First-principles data

Gd2Mn2Ni6Cu9 (R-3m) / r²SCAN / cell volume (hexagonal axes): 754.1 Å³ / number of formula units Z: 3
ordered InSe0.5S0.5 (Pnma, #62) / PET-OMat-S+D3(BJ) (machine-learned potential) / unit cell volume: 447.4 Å³ / number of atoms in the cell: 16 / volume per atom: 27.96 Å³
Hg2Zn3CdS2Se4 (P1, #1) / SG4 / volume of the conventional unit cell (Z = 1): 289.9 Å³
Cs2BaZrS4 (P-3m1, #164) / CHGNet 0.3.0 (machine-learned potential) / cell volume V: 250.2 Å³ / number of atoms in the cell: 8